InGa2SbAs2 (space group Cm) / DFT-PBEsol (remark: without LO-TO splitting) / highest-frequency Γ mode without LO–TO splitting: 256 cm⁻¹
tetragonal TaNi$_6$Ge (space group #123) / DFT (r2SCAN) / crystallographic density D$_x$: 10.88 g/cc / nearest-neighbor distance averaged over all atoms: 2.521 Å / lattice parameter along the a axis: 3.601 Å / unit-cell edge length c: 7.128 Å / Ge-site bond length averaged over the 12 nearest neighbours: 2.524 Å
Zn2ZrS4 (space group R-3m) / r²SCAN+rVV10 / E$_{form}$: -1.2 eV atom⁻¹
hexagonal La$_2$Ti$_3$O$_9$ (space group #176) / DFT (r2SCAN) / electron mass m* in the basal (ab) plane: 17 m₀ / effective electron mass in the c direction: 8.0 m₀
ScI2 (space group P63mc) / r²SCAN+rVV10 / magnitude of the Sc spin magnetic moment with spin-orbit coupling: 0.50 μB / total spin magnetization with SOC: 0.75 μB per formula unit
tetragonal HfZr$_2$CrN$_4$ (space group #119), Vac$_{\mathrm{Hf}}^{×}$, cell size N$_{atoms}$ = 32 / DFT-PBEsol / D(E) averaged from about 0.4 eV below to about 0.4 eV above E$_F$: 0.342 states/eV per atom / spin polarisation near the Fermi level: 16.10 % / maximum local spin moment: 2.378 μB
triclinic Li$_2$PbPaBr$_8$ (space group #2) / r²SCAN+rVV10 / Bader partial charge averaged over Li sites: 0.90 e / Bader partial charge averaged over Pb sites: 1.22 e / Bader partial charge averaged over Pa sites: 2.32 e / Bader partial charge averaged over Br sites: -0.67 e
orthorhombic Sc$_6$AuAl$_5$ (space group #65) / DFT (r2SCAN) / density of states at the Fermi energy including spin-orbit interaction: 0.51 per eV per atom
rhombohedral Bi$_3$Se$_4$(0001)/hexagonal MoTe$_2$(0001) / r²SCAN+rVV10 (remark: this method failed a lab check: work of separation) / work of separation: 0.260 J m-2
monoclinic Mg$_2$AlSn (space group #11) / DFT (r2SCAN) / free-carrier plasma energy without interband screening: 4.74 eV / unscreened plasma energy (minimum over polarisation directions): 3.43 eV / lowest plasmon energy: 13.00 eV / solar absorptivity of the opaque material: 39 % / T$_{vis}$ of a 10 nm film: 8 % / width of the hyperbolic frequency range: 0.00 eV
Ca2BN2 (space group I4/mmm) / DFT (r2SCAN) / imaginary part of the interband dielectric function at 3 eV: 0.65 / imaginary part of the interband dielectric function at 5 eV: 2.0
tetragonal YCmV$_2$O$_8$ (space group #119) / DFT (r2SCAN) / average electron effective mass: 1.10 m₀